Computed values

| formula | space group | method | mean interband ε2 from 800 to 2500 nm |
|---|---|---|---|
| BaLa3Se4 | Cmmm, #65 | r2SCAN+rVV10 | 2.7 |
| ordered Hf0.5Zr0.5 | P-6m2, #187 | r²SCAN | 37 |
| Ti2Pt8Si | Immm | r²SCAN | 36 |
| LuNiH4 | Cmcm, #63 | r²SCAN | 11 |
| HfVCAs | P63mc, #186 | r²SCAN | 40 |
| Nb5SnGe2 | I4/mcm, #140 | r²SCAN | 37 |
| NdRu2B2 | Fddd, #70 | r²SCAN | 26 |
| Zr3Pd2PtIn3 | P-62m | r²SCAN | 26 |
| Mo4Fe3 | P6/mmm, #191 | r²SCAN | 83 |
| TaNbCSe2 | P3m1, #156 | r2SCAN+rVV10 | 24 |
| Hf3GeC | Cmcm, #63 | r²SCAN | 20 |
| BaCaGaGe | Amm2, #38 | r²SCAN | 11 |
| ZrRuGa5 | P4/mmm, #123 | r²SCAN | 25 |
| NiRh3Ge4 | Pm | r²SCAN | 18 |
| Pd6InBi | P4/mmm, #123 | r²SCAN | 47 |
| Pd8Zn2P | P4/mmm, #123 | r²SCAN | 37 |
| ordered W0.5Mo0.5Cr | P4/mmm, #123 | r²SCAN | 39 |
| Sc3Ru2In3 | P-62m | r²SCAN | 52 |
| MoGaB | Cmcm, #63 | r²SCAN | 20 |
| MgAu6Zn6 | P6/mmm, #191 | r²SCAN | 53 |
| NiRu2Ga3 | P4/mmm, #123 | r²SCAN | 26 |
| PrScGe | I4/mmm | r²SCAN | 16 |
| Sc2IrGa2 | P4/mbm, #127 | r²SCAN | 27 |
| FePd4Cu3 | P4/mmm, #123 | r²SCAN | 44 |
| BiPt3O6 | Cmmm, #65 | r²SCAN | 6.8 |